Simulation summary

We ran HSE06 on tetragonal Na2HgSiS4 (space group I-42m) (uniaxial strain ∥ [110]: -3%) and found that its mean transverse strain is 0.697 %.
When cubic Ba2PbZrO6 (space group Fm-3m) is calculated with r2SCAN, the energy above hull is 0.0 meV/atom, the cohesive energy is 5.73 eV/atom, the density is 7.28 g/cm³ and the formation energy with spin-orbit coupling is -2.738 eV/atom.
We ran HSE06 on orthorhombic LaNd2TaO7 (space group Pnma) and found that its volume is 15 Å³/atom.
We ran r²SCAN+rVV10 on tetragonal Ca2La4As3N2 (space group I4/mmm) and found that its reflectance (450 nm) is 34 %, its reflectance (550 nm) is 30 %, its reflectance (633 nm) is 31 % and its reflectance (650 nm) is 31 %.
When Nd on Y's site in SrY2Si3O10 (space group P-1) (site 2i at 0.36 0.75 0.99, in the growth that favours it most) is calculated with r²SCAN with HSE06 band edges (remark: further charges may be stable), the formation energy with Fermi level in mid gap is 0.01 eV.
When orthorhombic Ta3W13 (space group Amm2) is calculated with r2SCAN, the states at Fermi level with spin-orbit coupling is 0.32 per eV per atom and the cohesive energy with spin-orbit coupling is 7.66 eV/atom.
When tetragonal Sc2BiO (space group P4/nmm) is calculated with Eliashberg theory (on r²SCAN's linear response, with PBEsol's spin-orbit correction), the Sommerfeld coefficient γ in r2SCAN, with any correction for spin-orbit coupling is 5.84 mJ/(mol K²), the superconducting temperature by anisotropic Eliashberg theory in r2SCAN, with any correction for spin-orbit coupling is 0.4 K, the electron-phonon coupling λ is 0.41, the superconducting temperature by isotropic Eliashberg theory in r2SCAN, with any correction for spin-orbit coupling is 0.4 K, the London penetration depth without defects in r2SCAN, with any correction for spin-orbit coupling is 75 nm and the coherence length without defects in r2SCAN, with any correction for spin-orbit coupling is 1013 nm.
We ran rVV10 on a sheet of MgBrAt (space group C2/m) (2 layers) and found that its cleavage energy is 0.3 J/m2.
When a cubic ZrO2(111)/HgCdO2(100) heterostructure is calculated with r²SCAN+rVV10 with HSE06 band edges, the valence offset (film less substrate) is -0.802 eV and the conduction offset (film less substrate) is 2.34 eV.
When tetragonal Ca2NiAl4Si2 (space group I4/mmm) is calculated with r2SCAN, the mean Bader charge (Ca) is 1.31 e, the mean Bader charge (Ni) is -4.05 e, the mean Bader charge (Al) is 1.62 e and the mean Bader charge (Si) is -2.52 e.
We ran r²SCAN+U+rVV10 on monoclinic HgInVCl6 (space group C2) and found that its largest spin moment within a sphere is 1.76 μB.
When trigonal TlGeRuO6 (space group P312) is calculated with r2SCAN, the sizes of spin moments (with spin-orbit coupling, Ru) is 1.47 μB.
We ran r²SCAN+rVV10 on AlB3N4 (space group Cm) (-0.8% uniaxial strain along [100]) and found that its longest distance from B to its first shell of neighbours is 1.475 Å and its mean transverse strain is 0.045 %.
When a selenium–zinc divacancy in zinc blende ZnSe is calculated with HSE06, the net spin moment (charge +1) is 1 μB, the net spin moment (charge 0) is 0 μB and the net spin moment (charge -2) is 0 μB.
When tetragonal HfZr2Cu(110) surface (space group P4/mmm) (6.7 Å thick layer) is calculated with HISS, the calculated band gap is 0.0 eV.
When CuAs2 (space group Pca21) (temperature: 600, bands: hse06, carriers: electrons, doping: 19) is calculated with strained cells' levels (r²SCAN, without spin-orbit coupling), the electrons' deformation potential is 2.0 eV.